Computed values

We ran HSE06 on Rb2CuAgZn2S4 in No. 12 and found that its volume of the unit cell is 498.8 Å³ and its number of atoms in the cell is 20.
We ran r2SCANh on Mg16Hf16PN31 in No. 42 and found that its volume of the conventional unit cell (256 atoms) is 2906 Å³.